NaMg2Al2SbTe4 (C2) | r2SCAN+rVV10 | conventional cell volume: 653.0 Å³ | number of atoms in the cell: 20
monoclinic ZnCdCaNAs (No. 11) | DFT-r2SCAN (remark: doubtful: the cells may differ in a second way, such as a distortion that only some of them made, so their differences needn't come from the stated change) | conventional cell volume: 178.1 Å³ | number of formula units Z: 2 | volume per atom: 17.81 Å³
monoclinic Ag2GeO2 (No. 15) | MACE-MPA-0 (machine-learned potential) | conventional cell volume (Z = 4): 327.1 Å³ | volume per atom: 16.36 Å³
Ag2HgSiS3Te (Cm) | DFT (LDA) | conventional cell volume (Z = 2): 362.8 Å³
CdMg4Se5 (I-4m2) | PET-OMAD-S (machine-learned potential) | conventional cell volume (20 atoms): 531.2 Å³
trigonal Zn2HgCdSe4 (No. 156) | RPBE | conventional cell volume: 228.2 Å³ | number of formula units Z: 1
tetragonal HgFr2F2Cl2 (No. 139) | r2SCAN+D3(BJ)-ATM | conventional cell volume: 399.8 Å³ | number of formula units Z: 2
rock-salt ZrN (Fm-3m) | SevenNet-l3i5 (machine-learned potential) | conventional cell volume (Z = 4): 98.27 Å³
monoclinic Al5GaN3P3 (No. 8) | DFT-PBEsol | conventional cell volume (Z = 2): 355.3 Å³ | volume per atom: 14.81 Å³
monoclinic MoTmO4 (No. 15) | DFT-r2SCAN | conventional cell volume: 281.5 Å³ | number of atoms in the cell: 24
orthorhombic GaW3Ta2 (No. 65) | DFT-PBEsol | conventional cell volume (Z = 2): 193.2 Å³ | volume per atom: 16.10 Å³
orthorhombic Pd2V (No. 71) | DFT-PBE | conventional cell volume: 86.76 Å³ | number of atoms in the cell: 6
orthorhombic Fe2SiO4 (No. 62) | r2SCAN+U | conventional cell volume: 309.7 Å³ | number of formula units Z: 4
rhombohedral NbTaCN (No. 160) | DFT-PBEsol | conventional cell volume (hexagonal axes, 12 atoms): 130.0 Å³
orthorhombic NbTi3As2 (No. 71) | DFT-r2SCAN | conventional cell volume: 196.7 Å³ | number of formula units Z: 2
orthorhombic GeAsSe (No. 52) | PET-MAD-S 1.6+D3(BJ) (machine-learned potential) | conventional cell volume: 616.0 Å³ | number of formula units Z: 8 | volume per atom: 25.67 Å³
tetragonal GaIn2Zr (No. 139) | DFT-r2SCAN | conventional cell volume (8 atoms): 165.0 Å³
rhombohedral TlAg3Cs2P2 (No. 166) | r2SCAN+rVV10 | conventional cell volume (hexagonal axes, Z = 3): 705.8 Å³
cervantite (SbO2) | r2SCAN+rVV10 | conventional cell volume (24 atoms): 308.4 Å³
cubic BiPtCs6 (No. 225) | DFT-r2SCAN | conventional cell volume: 3014 Å³ | number of formula units Z: 4
Y2ZrScP2 (Immm) | MACE-MPA-0 (machine-learned potential) | conventional cell volume (Z = 2): 248.0 Å³
orthorhombic InCd3Rh2 (No. 69) | MACE-MPA-0 (machine-learned potential) | conventional cell volume: 523.7 Å³ | number of atoms in the cell: 24
hexagonal Nb2TiN3 (No. 187) | SevenNet-0 (machine-learned potential) | conventional cell volume (6 atoms): 64.59 Å³
triclinic Cu11Ba6F34 (No. 2) | r2SCAN+U | conventional cell volume: 689.0 Å³ | number of atoms in the cell: 51
Fr2K2OBr2 (I4/mmm) | DFT-HSE06 | conventional cell volume: 529.9 Å³ | number of atoms in the cell: 14
Sr3MoO6 (C2/m) | DFT-r2SCAN | conventional cell volume (20 atoms): 296.0 Å³
trigonal ZrMg2N2 (No. 164) | vdW-DF-cx | conventional cell volume: 68.10 Å³ | number of atoms in the cell: 5 | volume per atom: 13.62 Å³
tetragonal Ni2LuSi2 (No. 139) | SOGGA | conventional cell volume (10 atoms): 140.0 Å³
trigonal GaCuSe2 (No. 156) | SevenNet-l3i5 (machine-learned potential) | conventional cell volume: 91.67 Å³ | number of atoms in the cell: 4
rhombohedral Nb2Ta2C3 (No. 160) | DFT-PBEsol | conventional cell volume (hexagonal axes): 255.6 Å³ | number of atoms in the cell: 21
rhombohedral In15BSbAs15 (No. 160) | HSEsol | conventional cell volume (hexagonal axes): 2575 Å³ | number of formula units Z: 3
orthorhombic GaTh2P (No. 63) | DFT-r2SCAN | conventional cell volume: 413.6 Å³ | number of formula units Z: 4